Simulation summary

Q: What does r2SCAN with HSE06's shift give for amorphous Si28Ge10Te62 (remark: a learned potential made the glass; this method failed a lab check: Tauc gap, between like materials)?
A: The theoretical Tauc gap is 0.935 eV.

Q: What does r2SCAN with HSE06's shift give for Ge27Se22Te51 glass (remark: a learned potential made the glass; this method failed a lab check: Tauc gap, between like materials)?
A: The theoretical Tauc gap is 0.854 eV.

Task: estimate the r2SCAN with HSE06's shift result for In0.63W0.2Zn0.17O1.715 glass (remark: a learned potential made the glass).
Answer: theoretical Tauc gap 3.158 eV and refractive index at 633 nm 2.114

Q: What does r2SCAN with HSE06's shift give for amorphous Si59Al27Ca14 oxide (remark: a learned potential made the glass)?
A: The theoretical Tauc gap is 6.65 eV and the refractive index at 633 nm is 1.544.

Q: What does r2SCAN with HSE06's shift give for Ti0.56Ta0.44O2.22 glass (remark: a learned potential made the glass)?
A: The theoretical Tauc gap is 4.189 eV and the refractive index at 633 nm is 2.287.

Task: estimate the r2SCAN with HSE06's shift result for Ti0.82La0.18O1.91 glass (remark: a learned potential made the glass).
Answer: theoretical Tauc gap 4.150 eV and refractive index at 633 nm 2.332

Task: estimate the r2SCAN with HSE06's shift result for Ta0.73Hf0.21Lu0.06O2.335 glass (remark: a learned potential made the glass).
Answer: theoretical Tauc gap 4.709 eV and refractive index at 633 nm 2.066

Task: estimate the r2SCAN with HSE06's shift result for Al0.72B0.23Ca0.05O1.475 glass (remark: a learned potential made the glass).
Answer: theoretical Tauc gap 5.985 eV and refractive index at 633 nm 1.637